First-principles data

Compound, Symmetry, System, Functional, Remark, Result
hafnon (HfO4Si), -, N_i, r²SCAN with HSE06 band edges, -, Ec − ε(+5/+4) 7.09 eV; Ec − ε(+4/+3) 6.94 eV; ε(0/-1) − Ev 3.04 eV; Ec − ε(0/-1) 4.21 eV
TiSnO4, Cm, interstitial Sn, r²SCAN with HSE06 band edges, further charges may be stable, Ec − ε(+4/+3) 0.68 eV
beta-HfMo2O8, -, Al_Hf, r²SCAN with HSE06 band edges, -, Ec − ε(+3/+2) 4.15 eV; ε(+2/+1) − Ev 1.16 eV; Ec − ε(+2/+1) 3.22 eV; ε(+1/-1) − Ev 1.42 eV; Ec − ε(+1/-1) 2.96 eV
Nd2O5S2Ti2, "I4/mmm, #139", H_i, r²SCAN with HSE06 band edges, 4f levels left out, Ec − ε(+1/0) 0.00 eV
Ba3O5Si, "I4/mcm, #140", "C_O, at fractional coordinates (0.13, 0.63, 0.34), position 16l", r²SCAN with HSE06 band edges, -, Ec − ε(+1/0) 3.72 eV; ε(0/-1) − Ev 2.37 eV; Ec − ε(0/-1) 2.65 eV
Sr3(BO3)P, P63/mmc, B vacancy, HSE06, further charges may be stable, Ec − ε(+1/-1) 2.39 eV; Ec − ε(-1/-2) 1.78 eV; ε(-2/-3) − Ev 1.48 eV; Ec − ε(-2/-3) 1.43 eV
KTP-type KO5PSn, -, "Al_Sn, Wyckoff site 4a, x = 0.25, y = 0.75, z = 0.8", r²SCAN with HSE06 band edges, -, Ec − ε(+1/0) 4.54 eV; ε(0/-1) − Ev 1.55 eV; Ec − ε(0/-1) 3.63 eV
CdZn4O5, I-4m2, "Cr on Zn's site, site 4e at 0 0 0.39", r²SCAN with HSE06 band edges, further charges may be stable, Ec − ε(+3/+2) 1.84 eV